Simulation summary

Compound, Space group, Functional, Result
H3PSe4, Cm, rev-vdW-DF2, volume of the conventional unit cell 356.3 Å³; number of formula units Z 2
SnSi5, P3m1, GGA-PBE, volume of the conventional unit cell 136.6 Å³; number of atoms in the cell 6
YS2, C2/m, PET-OMat-S (machine-learned potential), volume of the conventional unit cell (12 atoms) 276.9 Å³
CsSe3S3, C2/c, r2SCAN+rVV10, volume of the conventional unit cell 1738 Å³; number of formula units Z 8; volume per atom 31.03 Å³
KLiMn2O4, P21/m, r2SCAN+U+rVV10, volume of the conventional unit cell 177.4 Å³; number of atoms in the cell 16; volume per atom 11.09 Å³
Li4MgS3, R-3m, r²SCAN, "volume of the conventional unit cell (hexagonal axes, 24 atoms) 378.0 Å³; volume per atom 15.75 Å³"
Zn3Ru2OsF18, P3, GGA-PBEsol, volume of the conventional unit cell (Z = 1) 309.0 Å³; volume per atom 12.88 Å³
K4GeO4, P-1, r²SCAN, volume of the conventional unit cell (18 atoms) 329.4 Å³; volume per atom 18.30 Å³
CsK3AuCl3, Pm-3m, GGA-PBEsol, volume of the conventional unit cell (8 atoms) 282.6 Å³
Ag2HgSiO4, Pmn21, GGA-PBEsol, volume of the conventional unit cell 224.1 Å³; number of formula units Z 2
MnNi6Rh, P4/mmm, r²SCAN, volume of the conventional unit cell 91.36 Å³; number of formula units Z 1
Li2PbSnS4, I-42m, r2SCAN+rVV10, volume of the conventional unit cell 349.9 Å³; number of atoms in the cell 16
Sr2SI2, R-3m, vdW-DF-cx, volume of the conventional unit cell (hexagonal axes) 545.0 Å³; number of formula units Z 3
Ruddlesden-Popper Sr3Mo2O7, I4/mmm, r²SCAN, volume of the conventional unit cell 325.4 Å³; number of atoms in the cell 24
HfNbTiO6, Imm2, r²SCAN, volume of the conventional unit cell (Z = 2) 182.1 Å³
Al2WMo, C2/m, r²SCAN, volume of the conventional unit cell 121.2 Å³; number of atoms in the cell 8